DFT results

Within r²SCAN+rVV10, Rb2Ag2PuTe4 (space group C2/m) is found to have an energy separation to the next valence band of the same spin of 0.13 eV. Within r²SCAN+U, AgNi(SO4)2 (space group P-1) is found to have an energy separation to the next valence band of the same spin of 0.00 eV. Within r²SCAN+rVV10, Ag2PbRuCl8 (space group P-1) is found to have an energy separation to the next valence band of the same spin of 0.05 eV. CsCo2InCl8 (space group R-3) was studied in r²SCAN+U+rVV10, where its energy separation to the next valence band of the same spin equals 0.00 eV. YCu7O12 (space group Im-3) was studied in r2SCAN, where its energy separation to the next valence band of the same spin equals 0.00 eV. Cd3CoCl8 (space group R-3m) was studied in r²SCAN+U+rVV10, where its energy separation to the next valence band of the same spin equals 0.01 eV. Within r²SCAN+rVV10, Na2YNpTe4 (space group P2/m) is found to have an energy separation to the next valence band of the same spin of 0.11 eV. PdV3O9 (space group C2/c) was studied in r2SCAN, where its energy separation to the next valence band of the same spin equals 0.17 eV. Within r2SCAN, NpB12H12 (space group P1) is found to have an energy separation to the next valence band of the same spin of 0.02 eV. Within r²SCAN+rVV10, OsBr2F2 (space group Cmmm) is found to have an energy separation to the next valence band of the same spin of 0.07 eV. Within r²SCAN+U, Ba2YCr2F11 (space group P32) is found to have an energy separation to the next valence band of the same spin of 0.00 eV. Within r²SCAN+U, olivine LiNiAsO4 is found to have an energy separation to the next valence band of the same spin of 0.00 eV. CsCeCo2Cl8 (space group R-3) was studied in r²SCAN+U+rVV10, where its energy separation to the next valence band of the same spin equals 1.56 eV and its energy distance to the opposite-spin VBM equals 1.44 eV. C22H30CoN12O8 (space group P-1) was studied in r²SCAN+rVV10, where its energy separation to the next valence band of the same spin equals 0.11 eV and its energy distance to the opposite-spin VBM equals 0.54 eV. BeMoF5 (space group C2/c) was studied in r²SCAN+U, where its energy separation to the next valence band of the same spin equals 0.01 eV. BaScIrO6 (space group P312) was studied in r2SCAN, where its energy separation to the next valence band of the same spin equals 0.01 eV. Within r2SCAN, CuZnW2O8 (space group P1) is found to have an energy separation to the next valence band of the same spin of 0.35 eV.